SrHgB2O5 (P-1); r²SCAN; density: 5.26 g/cm³; energy above competing phases: 56 meV/atom; cohesive energy: 5.51 eV/atom
Ba8Ag (I4/mmm); r²SCAN; shear modulus: 5.5 GPa; Young's modulus: 13.7 GPa; Poisson ratio: 0.25; density: 3.91 g/cm³; hydrostatic bulk modulus: 9.0 GPa; universal anisotropy index: 0.55
Sr3Ag8 (Immm); r²SCAN; reflectance (450 nm): 66 %; reflectance (550 nm): 67 %; reflectance (633 nm): 67 %; reflectance (650 nm): 68 %
Ti2Ta2Rh (I4/mmm); r²SCAN; calculated band gap with spin-orbit coupling: 0.00 eV
Y4AlTe (Pnma); r²SCAN; nearest neighbours (Y–Al): 3.02 Å; nearest neighbours (Y–Te): 3.11 Å
Cr5Rh6Pt (Immm); r²SCAN; calculated band gap with spin-orbit coupling: 0.00 eV
GdMgNi4 (F-43m); r²SCAN; magnetisation: 0.88 T; spin polarisation at Fermi level: 53 %
Ni9Ge (Cmmm), double counting: fixed, bands: pbesol, kelvin: 600; PBEsol+DMFT at 600 K with a fixed double counting, paramagnetic; paramagnet's gap by DMFT: 0.0 eV; mass enhancement by DMFT: 1.87; electronic heat capacity coefficient γ by DMFT, per formula unit: 94.8 mJ/(mol K²); paramagnet's largest lasting local moment along one axis by DMFT: 0.30 μB; largest instantaneous local moment along one axis by DMFT: 1.04 μB